| crystal | symmetry | method | Nb 4d partial density of states at the Fermi level per eV per Nb atom | Ir 5d partial density of states at the Fermi level per eV per Ir atom | In 5s partial density of states at the Fermi level per eV per In atom | In 5p partial density of states at the Fermi level per eV per In atom |
|---|---|---|---|---|---|---|
| Nb₄Ir₅In | P4/mmm, #123 | r2SCAN | 0.98 | 0.43 | 0.027 | 0.12 |